DFT results

Crystal, Symmetry, Case, Theory, Remark, Result
trigonal LiAgPtCl₆, P3̄1c, -, r²SCAN, -, d_NN(Pt–Cl) 2.34 angstrom; d_NN(Li–Cl) 2.53 angstrom; d_NN(Ag–Cl) 2.72 angstrom
orthorhombic AgAu₂Sn, Cmc2₁, -, HSE06, -, calculated VBM–CBM gap 0.00 eV
In2BiTe, R-3m, -, PBEsol + spin-orbit coupling, -, ω_p 5.6 eV; square root of the mean-square Fermi velocity 0.86 ×10⁶ m/s; logarithmic average phonon frequency ω_log 6.5 meV; Allen–Dynes root-mean-square phonon frequency ω_2 8.6 meV; product λ⟨ω²⟩ of electron-phonon coupling strength and mean-square phonon energy 60 meV²; phonon energy at which the cumulative electron-phonon coupling λ(ω) reaches half its total 8.0 meV
orthorhombic Ti₂CuSn, Cmmm, -, r²SCAN, -, mean atomic volume 16.8 Å^3/atom
tetragonal LaYIn₆, P4/mmm, -, r²SCAN, -, "RMS Fermi velocity v_F,rms 8.04 10⁵ m/s; intraband plasma frequency for a-axis polarisation 5.75 eV; b-axis plasma energy ħω_p 5.75 eV; plasma frequency ω_p along c 5.84 eV"
orthorhombic Y₂Te₂S, Ibam, evaluated at temperature T = 600 K, r2SCAN+rVV10, -, grain-interior phonon thermal conductivity parallel to a at 100 nm grain size 0.76 W/mK; κ_L ∥ b (within one 100 nm grain) 0.92 W/mK; c-axis lattice thermal conductivity of a single 100 nm grain 0.85 W/mK
trigonal Sr₃NiIr₂O₉, P3̄m1, -, r²SCAN, -, average spin moment m_s per Ni site including the moments it induces 1.87 μ_B; average spin moment m_s per Ir site including the moments it induces 2.05 μ_B
monoclinic ordered Hf₀.₅Ti₀.₅O₂, P2/c, -, r²SCAN, -, hole mass along the b-axis 1.8 m_0; hole effective mass m_h* at 38° from [001] 2.0 m_0; m_h at 38° to the (100) plane normal 4.5 m_0
tetragonal CuCdAuSiTe₄, I4̄, -, r2SCAN+rVV10, -, "κ_lat along the a axis at 300 K from the phonon Boltzmann equation in r2SCAN 0.56 W/mK; κ_lat,b (300 K, BTE, r2SCAN) 0.56 W/mK; lattice thermal conductivity along the c axis at 300 K (BTE, r2SCAN) 0.40 W/mK; phonon mean free path at 50% cumulative lattice thermal conductivity at 300 K (BTE, r2SCAN) 5.1 nm; directionally averaged lattice thermal conductivity κ_l at 300 K for a monoisotopic composition (Peierls–Boltzmann equation, r2SCAN) 0.52 W/mK; r2SCAN BTE 4ph share of heat-carrying phonon scattering at T = 300 K 27.6 %"
rhombohedral Co₂Pt₂Ni₃, R3m, -, r²SCAN, -, a 2.613 angstrom; c-axis lattice parameter 43.69 angstrom; theoretical density 13.19 g/cm^3; average nearest-neighbor distance 2.491 angstrom; shortest nearest-neighbor distance 2.433 angstrom
orthorhombic Y₂Ag₃Au₂, Cmmm, -, r²SCAN, -, calculated VBM–CBM gap 0.00 eV
Li5HF4, R-3m, "Zn substituting for Li (site 2 of 3), 1 in 20", r²SCAN, doubtful: the result may have an error that comes from the set-up or the analysis, average of the 6 shortest interatomic distances from the doping site 2.158 angstrom
Cs4In5TaSe12, I-42m, -, HSE06, -, calculated VBM–CBM gap 2.17 eV
tetragonal NbRh₄Pt₄, I4/mmm, -, r²SCAN, -, number of electrons in occupied 4d states per Nb atom 4.0; band center ε_4d − E_F of occupied Nb states -3.52 eV; number of electrons in occupied 4d states per Rh atom 8.2; band center ε_4d − E_F of occupied Rh states -2.86 eV; number of electrons in occupied 5d states per Pt atom 8.9; band center ε_5d − E_F of occupied Pt states -3.73 eV
rhombohedral Bi₂SnTe₄, R3̄m, -, HSE06, without spin-orbit coupling, calculated VBM–CBM gap 0.96 eV
orthorhombic IOF₃, P2₁2₁2₁, -, r2SCAN+rVV10, without LO-TO splitting, highest Γ-point phonon frequency 824 1/cm